Computed values

At the PET-OMAD-S (machine-learned potential) level, NaRb$_5$Se$_3$ (space group P$\bar{6}$2m) shows a cell volume (9 atoms) of 360.5 Å³.
According to PET-MAD-S 1.6 (machine-learned potential), Bi$_3$Ag$_{16}$Ca$_4$Sb (space group P$\bar{4}$3m) has a unit-cell volume (Z = 1) of 509.5 Å³.
At the HSE06 level, AgMg$_2$F$_5$ (space group Cmcm) shows a volume of the conventional unit cell (32 atoms) of 406.0 Å³.
According to PBEsol, Al$_4$NiYGe$_2$ (space group R$\bar{3}$m) has a unit cell volume (hexagonal axes, 24 atoms) of 436.7 Å³.
According to r²SCAN, GaCo$_4$Fe$_7$ (space group P$\bar{1}$) has a cell volume V (12 atoms) of 139.8 Å³ and a volume per atom of 11.65 Å³.
According to PBEsol, NbSrO$_3$ (space group Imma) has a unit cell volume of 258.3 Å³ and a number of atoms in the cell of 20.
According to r²SCAN, GaIn$_3$P$_3$As (space group Pmm2) has a volume of the unit cell of 199.2 Å³ and a number of formula units Z of 1.
According to PBE, Pt$_5$CoGe$_5$ (space group P2$_1$/m) has a cell volume V of 360.8 Å³ and a number of atoms in the cell of 22.
At the r2SCAN+rVV10 level, Ni$_3$SrBa (space group P3m1) shows a unit cell volume of 129.4 Å³ and a number of atoms in the cell of 5.
According to r²SCAN, PaCO (space group C2/m) has a unit-cell volume of 159.6 Å³ and a number of formula units Z of 4.
According to PET-OMat-S (machine-learned potential), niobium iron antimonide half-Heusler has a cell volume (12 atoms) of 211.8 Å³.
At the r²SCAN level, AlAuTe$_2$ (space group I$\bar{4}$2d) shows a unit cell volume of 480.2 Å³, a number of formula units Z of 4 and a volume per atom of 30.01 Å³.
According to PET-OMat-S (machine-learned potential), Ni$_5$PdIr (space group Imm2) has a unit cell volume (14 atoms) of 169.4 Å³ and a volume per atom of 12.10 Å³.
According to r²SCAN, Pd$_2$LaBaB$_2$N$_2$ (space group P4/nmm) has a unit cell volume of 248.0 Å³ and a number of atoms in the cell of 16.
At the PBEsol level, Ti$_2$YLaO$_6$ (space group Fm$\bar{3}$m) shows a volume of the conventional unit cell of 465.7 Å³ and a number of atoms in the cell of 40.
At the r²SCAN level, Cr$_2$NaSe$_4$ (space group P2/m) shows a conventional cell volume of 159.7 Å³ and a number of atoms in the cell of 7.
At the r2SCAN+rVV10 level, IrRhSe$_3$ (space group R32) shows a unit cell volume (hexagonal axes, Z = 6) of 565.5 Å³ and a volume per atom of 18.85 Å³.
At the LDA level, ScGeTe (space group P4/nmm) shows a volume of the conventional unit cell of 124.7 Å³ and a number of atoms in the cell of 6.
According to PBEsol, Mo$_4$V$_6$TiHf$_3$ (space group Cm) has a unit-cell volume of 430.8 Å³ and a number of formula units Z of 2.
At the PBE level, ZrHfGe$_2$O$_8$ (space group C222) shows a unit-cell volume of 305.3 Å³, a number of formula units Z of 2 and a volume per atom of 12.72 Å³.
According to PBE, ZnSiO3 (space group R32) has a cell volume V (hexagonal axes) of 275.9 Å³ and a number of formula units Z of 6.
According to HSE06, AlCd$_2$NS$_2$ (space group Cmc2$_1$) has a unit cell volume of 460.8 Å³ and a number of formula units Z of 4.
At the r²SCAN level, EuIr4In2Ge4 (space group I-42m) shows a unit cell volume of 419.8 Å³, a number of atoms in the cell of 22 and a volume per atom of 19.08 Å³.
According to r²SCAN, Ga$_2$YGe$_2$ (space group P$\bar{3}$m1) has a unit cell volume of 105.2 Å³ and a number of atoms in the cell of 5.
At the r²SCAN level, TiZr$_2$N$_3$ (space group P$\bar{3}$m1) shows a unit-cell volume (6 atoms) of 67.30 Å³.
At the SevenNet-l3i5 (machine-learned potential) level, Ni6BSi2 (space group P-62m) shows a cell volume (Z = 1) of 92.41 Å³.
At the WC level, chalcopyrite copper gallium telluride (space group I$\bar{4}$2d) shows a cell volume of 441.2 Å³ and a number of atoms in the cell of 16.
According to PBE, Ag3BSe3 (space group R-3c) has a volume of the conventional unit cell (hexagonal axes, 84 atoms) of 2029 Å³.
According to r2SCAN+rVV10, Bi$_2$BaTe$_4$ (space group R$\bar{3}$m) has a volume of the conventional unit cell (hexagonal axes) of 779.8 Å³ and a number of formula units Z of 3.
At the r²SCAN level, HgMg$_2$Ca (space group Cmcm) shows a cell volume (Z = 4) of 407.8 Å³.
According to PBEsol, AlSrGe (space group P$\bar{6}$m2) has a cell volume V (Z = 1) of 74.10 Å³.
According to PBE, α-cristobalite silica (remark: doubtful) has a cell volume V (12 atoms) of 182.4 Å³ and a volume per atom of 15.20 Å³.